1. Al1 Ga1 Pt1 Ru1 (Pmmm, no. 47): DFT (r2SCAN) elastic tensor component C11 307 GPa, elastic tensor component C12 171 GPa, elastic tensor component C13 167 GPa, elastic tensor component C22 368 GPa, elastic tensor component C23 144 GPa, elastic tensor component C33 344 GPa
2. indium sesquiselenide (C2/m, no. 12): r2SCAN+rVV10 elastic tensor component C11 88.6 GPa, elastic tensor component C12 23.2 GPa, elastic tensor component C13 22.8 GPa, elastic tensor component C22 83.8 GPa, elastic tensor component C23 21.6 GPa, elastic tensor component C33 79.0 GPa
3. As1 Li1 Yb1 (Pnma, no. 62): DFT (r2SCAN) elastic tensor component C44 50.8 GPa, elastic tensor component C55 35.2 GPa, elastic tensor component C66 52.4 GPa
4. ordered Hf0.5Zr1.5BiP (P3m1, no. 156): DFT (r2SCAN) elastic tensor component C11 177 GPa, elastic tensor component C12 70.5 GPa, elastic tensor component C13 86.3 GPa, elastic tensor component C33 193 GPa, elastic tensor component C44 102 GPa, elastic tensor component C14 -0.3 GPa
5. La2PtCu (Amm2): DFT (r2SCAN) elastic tensor component C11 91.6 GPa, elastic tensor component C12 53.4 GPa, elastic tensor component C13 63.1 GPa, elastic tensor component C22 89.1 GPa, elastic tensor component C23 59.2 GPa, elastic tensor component C33 80.9 GPa
6. ZnNi2O3(O2) (C2/m): r2SCAN+U elastic tensor component C44 56.1 GPa, elastic tensor component C55 14.5 GPa, elastic tensor component C66 14.0 GPa, elastic tensor component C15 -18.8 GPa, elastic tensor component C25 -18.2 GPa, elastic tensor component C35 -29.8 GPa
7. Dy3 Ga1 S6 (Cmc2_1, no. 36): DFT (r2SCAN) elastic tensor component C44 26.0 GPa, elastic tensor component C55 28.0 GPa, elastic tensor component C66 26.1 GPa
8. Cu2 O15 V6 (P-1, no. 2): r2SCAN+U elastic tensor component C45 0.0 GPa, elastic tensor component C46 -1.7 GPa, elastic tensor component C56 -3.1 GPa